Calculated properties

HSE06+D3 gives Ti3GeO8 (No. 115) a net magnetic moment of 0.00 μB/formula unit.
PBEsol+SOC gives AuNi7PdAgSr2 (No. 187) (remark: another spin order may be lower) a magnetic moment of 2.93 μB/formula unit.
hybrid DFT (HSE06) predicts that Rh3CoO8 (No. 166) (remark: another spin order may be lower) has a net magnetic moment of 4.00 μB/formula unit.
DFT (r2SCAN) predicts that Sr2Ge2Bi (No. 127) has a magnetic moment of 0.00 μB/formula unit.
DFT (r2SCAN) gives ScGe2 (No. 70) a total spin moment of 0.00 μB/formula unit.
r2SCAN+rVV10 predicts that MgFr2I4 (No. 139) has a net moment per formula unit of 0.00 μB.
TPSS predicts that Zn4Cu3Mn (No. 123) has a magnetic moment of 0.50 μB per formula unit.
DFT (r2SCAN) predicts that Ta2HfY2Ge4 (No. 76) has a net moment of 0.00 μB/formula unit.
r2SCAN+rVV10 gives Be2KBr3Cl2 (No. 5) a net magnetic moment of 0.00 μB per formula unit.
WC predicts that VLaO2S (No. 123) (remark: not the ground state) has a total magnetic moment of 1.52 μB per formula unit.
DFT (PBEsol) gives ZrFe2SrO6 (No. 123) (remark: another spin order may be lower) a total spin moment of 4.07 μB per formula unit.
DFT (PBE) predicts that NiFeCl4 (No. 65) (remark: another spin order may be lower) has a net moment of 2.31 μB/formula unit.